{"formula": "Sb2Si2TaV", "sg": "P4mm", "xc": "r2SCAN", "unit-cell volume (Z = 1) [Å³]": 103.5, "volume per atom [Å³]": 17.26}
{"formula": "Be3MgS3Se", "sg": "Pmm2", "xc": "PBEsol", "unit-cell volume [Å³]": 133.9, "number of formula units Z": 1}
{"formula": "Al2InZr", "sg": "I-4m2", "xc": "HSE06", "unit-cell volume [Å³]": 151.8, "number of formula units Z": 2}
{"formula": "Ag2CdS4Zr", "sg": "I-4", "xc": "HSE06", "unit-cell volume [Å³]": 399.6, "number of formula units Z": 2}
{"formula": "InLi2", "sg": "Cmcm", "xc": "r2SCAN", "unit-cell volume (12 atoms) [Å³]": 223.0, "volume per atom [Å³]": 18.58}
{"formula": "AsCl6MgRb", "sg": "P312", "xc": "PBEsol", "unit-cell volume (Z = 1) [Å³]": 264.4}
{"formula": "Al2CoRu", "sg": "P4mm", "xc": "revTPSS", "unit-cell volume [Å³]": 147.9, "number of atoms in the cell": 12}
{"formula": "FeNi7", "sg": "P-6m2", "xc": "MACE-MPA-0 (machine-learned potential)", "unit-cell volume [Å³]": 88.04, "number of atoms in the cell": 8}
{"formula": "BaO3Sr2", "sg": "Immm", "xc": "r2SCAN", "unit-cell volume (Z = 2) [Å³]": 224.2}
{"formula": "O4TaY", "sg": "P-4m2", "xc": "optB88-vdW", "unit-cell volume [Å³]": 68.78, "number of formula units Z": 1}
{"formula": "CdCl8I2", "sg": "C2/c", "xc": "r2SCAN+rVV10", "unit-cell volume [Å³]": 1294, "number of atoms in the cell": 44}
{"formula": "SeTeZn2", "sg": "P3m1", "xc": "PET-OMat-S (machine-learned potential)", "unit-cell volume [Å³]": 106.4, "number of formula units Z": 1}
{"formula": "AuNi4Pt4Sc2Zn", "sg": "Pmm2", "xc": "r2SCAN", "unit-cell volume (Z = 1) [Å³]": 177.3}
{"formula": "NiRuSi4", "sg": "R-3m", "xc": "MACE-MPA-0 (machine-learned potential)", "unit-cell volume (hexagonal axes) [Å³]": 516.1, "number of formula units Z": 6, "volume per atom [Å³]": 14.33}
{"formula": "As3LuZn3", "sg": "P6_3/mmc", "xc": "r2SCAN", "unit-cell volume (Z = 2) [Å³]": 292.6, "volume per atom [Å³]": 20.90}
{"formula": "NdNi2P2", "sg": "I4/mmm", "xc": "PBEsol", "unit-cell volume (10 atoms) [Å³]": 141.4}
{"formula": "Hg2Cd", "sg": "I4/mmm", "xc": "PBE+D4", "unit-cell volume [Å³]": 139.8, "number of atoms in the cell": 6}
{"formula": "Ba4CuZn", "sg": "P4/mmm", "xc": "optPBE-vdW", "unit-cell volume (6 atoms) [Å³]": 250.3}
{"formula": "In2SbTi8", "sg": "C2/m", "xc": "r2SCAN", "unit-cell volume (Z = 2) [Å³]": 402.2, "volume per atom [Å³]": 18.28}
{"formula": "SnSi3O8", "sg": "P3", "xc": "rigid-ion Morse (force field)", "unit-cell volume [Å³]": 221.9, "number of formula units Z": 1}
{"formula": "double perovskite La2NiO6Ru", "xc": "r2SCAN", "unit-cell volume (Z = 2) [Å³]": 246.3}
{"formula": "Au2CuIn3", "sg": "P3m1", "xc": "PBEsol", "unit-cell volume [Å³]": 122.4, "number of formula units Z": 1}
{"formula": "Lu4SbSe3", "sg": "I4/mmm", "xc": "HSEsol", "unit-cell volume (16 atoms) [Å³]": 369.1}
{"formula": "BiS4Sb3SeTe", "sg": "Cm", "xc": "r2SCAN+D3(BJ)", "unit-cell volume (Z = 2) [Å³]": 542.2}